PrAlSi₂ (praseodymium aluminum silicide) (P-3m1)
functional: r²SCAN
calculated density: 4.39 g cm⁻³
decomposition energy (negative if stable): 27 meV/atom
total density of states (TDOS) at EF: 0.26 per eV per atom

Co₇Ge (cobalt germanide) (Cmmm)
functional: r²SCAN
calculated density: 8.94 g cm⁻³
cohesive energy of the solid: 4.62 eV atom⁻¹
total density of states (TDOS) at EF: 0.84 per eV per atom

SrSnTe₂ (strontium tin telluride) (P4/mmm)
functional: GGA-PBEsol
calculated density: 5.649 g cm⁻³
avg. NN distance rNN: 3.230 Å
mean bond length at the Sn site for 6-fold coordination: 3.237 Å
mean bond length at the Sr site for 6-fold coordination: 3.237 Å

C7N2S2F5 (C2/c)
functional: r²SCAN+D4
calculated density: 2.12 g cm⁻³
decomposition energy (negative if stable): 349 meV/atom

Zr5Sn4 (P63/mcm)
functional: r²SCAN
calculated density: 7.69 g cm⁻³
decomposition energy (negative if stable): -38 meV/atom
cohesive energy of the solid: 5.26 eV atom⁻¹
total density of states (TDOS) at EF: 0.48 per eV per atom

ScRu₃Si₂ (scandium ruthenium silicide) (P6/mmm)
functional: r²SCAN
calculated density: 7.27 g cm⁻³
cohesive energy of the solid: 5.95 eV atom⁻¹
total density of states (TDOS) at EF: 0.627 per eV per atom

intermetallic Th₄Ni₃Ir (P2₁/m), treated as non-magnetic
functional: r²SCAN
calculated density: 12.25 g cm⁻³
cohesive energy of the solid: 6.16 eV atom⁻¹
total density of states (TDOS) at EF: 0.809 per eV per atom

BaRu₂Ge₂ (barium ruthenium germanide) (I4/mmm)
functional: r²SCAN
calculated density: 7.56 g cm⁻³
cohesive energy of the solid: 4.99 eV atom⁻¹
total density of states (TDOS) at EF: 0.37 per eV per atom

SnI₂·2H₂O (Fmm2)
functional: rev-vdW-DF2
calculated density: 3.86 g cm⁻³

CuMn₂InTe₄ (copper manganese indium telluride) (I-42m)
functional: r²SCAN
calculated density: 5.39 g cm⁻³
cohesive energy of the solid: 3.20 eV atom⁻¹

SrSm₂Zr₄F₂₄ (strontium samarium zirconium fluoride) (P4/mmm)
functional: PBE0
calculated density: 3.02 g cm⁻³
decomposition energy (negative if stable): 125 meV/atom

ErPt₂Si (erbium platinum silicide) (R-3m)
functional: GGA-PBE
calculated density: 13.93 g cm⁻³
decomposition energy (negative if stable): 150 meV/atom
total density of states (TDOS) at EF: 0.40 per eV per atom

intermetallic YCd₂ (Cmmm)
functional: r²SCAN
calculated density: 7.11 g cm⁻³
decomposition energy (negative if stable): 102 meV/atom
cohesive energy of the solid: 2.37 eV atom⁻¹
total density of states (TDOS) at EF: 0.63 per eV per atom

A15 V₃Au
functional: r²SCAN
calculated density: 9.97 g cm⁻³
cohesive energy of the solid: 4.48 eV atom⁻¹
total density of states (TDOS) at EF: 1.23 per eV per atom

CsMnF₄ (cesium manganese fluoride) (P4/mbm)
functional: r²SCAN+rVV10
calculated density: 4.42 g cm⁻³
decomposition energy (negative if stable): 7 meV/atom
cohesive energy of the solid: 4.35 eV atom⁻¹

NiMnO3 (Cmmm)
functional: r²SCAN+U
calculated density: 5.62 g cm⁻³
decomposition energy (negative if stable): 132 meV/atom

KCoCrF₆ (potassium cobalt chromium fluoride) (I-4m2)
functional: r²SCAN
calculated density: 3.59 g cm⁻³
decomposition energy (negative if stable): 27 meV/atom
cohesive energy of the solid: 4.41 eV atom⁻¹

CsNaCoI₄ (cesium sodium cobalt iodide) (I-4)
functional: r²SCAN+rVV10
calculated density: 4.00 g cm⁻³
decomposition energy (negative if stable): 43 meV/atom
cohesive energy of the solid: 2.83 eV atom⁻¹

double perovskite Ba2MnMoO6 (Fm-3m)
functional: r²SCAN+U
calculated density: 6.28 g cm⁻³

CsY3Zn4Te2 (P-6m2)
functional: r²SCAN
calculated density: 5.50 g cm⁻³
decomposition energy (negative if stable): 31 meV/atom
cohesive energy of the solid: 3.26 eV atom⁻¹
total density of states (TDOS) at EF: 0.32 per eV per atom

ThOF₂ (C2/m)
functional: r²SCAN
calculated density: 8.58 g cm⁻³
cohesive energy of the solid: 6.94 eV atom⁻¹
observed: ThOF2 (phase not stated): density 9.1 g/cm³

MnRuO₄ (manganese ruthenium oxide) (P-42₁m)
functional: r²SCAN+U
calculated density: 5.97 g cm⁻³
decomposition energy (negative if stable): -12 meV/atom
total density of states (TDOS) at EF: 0.16 per eV per atom

intermetallic TcBe₃ (Pm-3m)
functional: GGA-PBE
calculated density: 5.39 g cm⁻³
decomposition energy (negative if stable): 57 meV/atom
cohesive energy of the solid: 4.77 eV atom⁻¹
total density of states (TDOS) at EF: 0.66 per eV per atom

Ba₅Cr₅O₁₄ (barium chromium oxide) (P-3m1)
functional: r²SCAN+U
calculated density: 5.71 g cm⁻³

intermetallic RuWMo₂ (Fm-3m)
functional: GGA-PBEsol
calculated density: 13.17 g cm⁻³
avg. NN distance rNN: 2.693 Å
unit-cell parameter a: 6.218 Å
mean distance d_avg of the 8 nearest atoms from the Ru site: 2.693 Å

TlAgHgTe₂ (thallium silver mercury telluride) (Pnma), treated as non-magnetic
functional: r²SCAN+rVV10
calculated density: 8.19 g cm⁻³
cohesive energy of the solid: 2.42 eV atom⁻¹

double perovskite Y₂NiMnO₆
functional: r²SCAN
calculated density: 5.97 g cm⁻³
decomposition energy (negative if stable): -41 meV/atom
cohesive energy of the solid: 6.18 eV atom⁻¹

Heusler LiAg₂In
functional: GGA-PBE
calculated density: 7.65 g cm⁻³
decomposition energy (negative if stable): -48 meV/atom
cohesive energy of the solid: 2.47 eV atom⁻¹
total density of states (TDOS) at EF: 0.29 per eV per atom

NaAlSeCl₂ (Ima2)
functional: r²SCAN
calculated density: 2.50 g cm⁻³
decomposition energy (negative if stable): 13 meV/atom
cohesive energy of the solid: 3.61 eV atom⁻¹

Rb₅Au₃S₄ (rubidium gold sulfide) (C2)
functional: r²SCAN+rVV10
calculated density: 4.54 g cm⁻³
decomposition energy (negative if stable): 55 meV/atom
cohesive energy of the solid: 3.24 eV atom⁻¹

Y₃Ir₈B₆ (yttrium iridium boride) (Fmmm)
functional: r²SCAN
calculated density: 13.46 g cm⁻³
cohesive energy of the solid: 7.08 eV atom⁻¹
total density of states (TDOS) at EF: 0.16 per eV per atom

CsK(ClO₄)₂ (R-3m)
functional: r²SCAN+rVV10
calculated density: 3.15 g cm⁻³
decomposition energy (negative if stable): 7 meV/atom
cohesive energy of the solid: 3.07 eV atom⁻¹